Simulation summary

monoclinic KTlBeF<sub>6</sub> (P2<sub>1</sub>/m, monoclinic) by r²SCAN shifted to the HSE06 gap -> refractive index at long wavelengths 1.54, electronic permittivity 2.36, refractive index at 589 nm 1.55, birefringence at long wavelengths 0.024, birefringence at 589 nm 0.025, Abbe number 51